PdNiSn (space group P-62m) by r²SCAN -> cell volume per atom 15.6 Å^3/atom
B2Co2Li (space group I4/mmm) by r²SCAN -> cell volume per atom 9.2 Å^3/atom
Au2Cu3Pd3 (space group Cmmm), -1% isotropic strain within the (001) plane by SevenNet-l3i5 (machine-learned potential) -> cell volume per atom 14.7 Å^3/atom
Au2In5Sn3 (space group P1) by PET-OMat-S (machine-learned potential) -> cell volume per atom 26.0 Å^3/atom
BiO4Sc (space group Cmmm) by r²SCAN -> cell volume per atom 13.0 Å^3/atom
Pd2S (space group P21212) by r2SCAN+rVV10 -> cell volume per atom 16.7 Å^3/atom
CuTa (space group Pnma) by rev-vdW-DF2 -> cell volume per atom 15.0 Å^3/atom
Ba2BrGaO3 (space group P4/nmm), pressurized to 6 GPa by PET-OMAD-S (machine-learned potential) -> cell volume per atom 16.9 Å^3/atom
Mo3Ta2 (space group Fmmm) by HSE06 -> cell volume per atom 16.4 Å^3/atom
GeMgRu (space group I4mm) by r²SCAN -> cell volume per atom 15.2 Å^3/atom
VCr4Mo2 (space group R-3m) by r²SCAN -> cell volume per atom 12.8 Å^3/atom
BaSr3O4 (space group Cmmm) by SCAN+rVV10 -> cell volume per atom 18.0 Å^3/atom
GeTi2Zn5 (space group Pbam) by r²SCAN -> cell volume per atom 14.6 Å^3/atom
InIrNb (space group P-62m) by r²SCAN -> cell volume per atom 17.2 Å^3/atom
Ag2Be2S5Sn (space group Pna21) by r2SCAN+rVV10 -> cell volume per atom 19.4 Å^3/atom
Cs2F12NbV3 (space group R-3m) by r2SCAN+U -> cell volume per atom 16.9 Å^3/atom